DFT results

HfIr3 [Pm-3m] by SCAN => cell volume V (4 atoms) 59.47 Å³, volume per atom 14.87 Å³
GaAsSe3Te [P1] by GGA-PBEsol => volume of the unit cell (Z = 1) 183.8 Å³, volume per atom 30.64 Å³
YTaO4 [P21] by GGA-PBE => cell volume V 145.2 Å³, number of formula units Z 2
Ba3AlO [Pm-3m] by LDA => volume of the conventional unit cell 153.0 Å³, number of formula units Z 1
Sr3ZnTa2O9 [P-3m1] by GGA-PBEsol => cell volume (15 atoms) 192.6 Å³
ScBe2 [Fd-3m] by r²SCAN => cell volume 309.1 Å³, number of formula units Z 8
tetragonal BaTiO3 [P4mm] by optB86b-vdW => volume of the conventional unit cell 64.40 Å³, number of atoms in the cell 5
InAl2As2Bi [P3m1] by LDA => unit cell volume 159.0 Å³, number of formula units Z 1, volume per atom 26.49 Å³
CaIn2SiGe [I4mm] by SevenNet-0 (machine-learned potential) => volume of the unit cell 250.4 Å³, number of atoms in the cell 10
TiTaW3 [Fmm2] by MACE-MPA-0 (machine-learned potential) => cell volume (Z = 4) 330.4 Å³
ScHf2Al3 [Imma] by PET-OMAD-S (machine-learned potential) => cell volume (24 atoms) 444.2 Å³
GaPSiSe [P3m1] by PET-OMat-S+D3(BJ) (machine-learned potential) => unit cell volume (Z = 1) 86.69 Å³, volume per atom 21.67 Å³
RbAlCl4 [Pnma] by r²SCAN+rVV10 => unit cell volume (Z = 4) 699.4 Å³
YPdAl [Pnma] by r²SCAN => volume of the unit cell (12 atoms) 237.8 Å³
KTlCuCl3 [Cmcm] by rev-vdW-DF2 => volume of the unit cell 616.6 Å³, number of formula units Z 4, volume per atom 25.69 Å³
WVO4 [I41md] by r²SCAN => volume of the conventional unit cell 251.1 Å³, number of formula units Z 4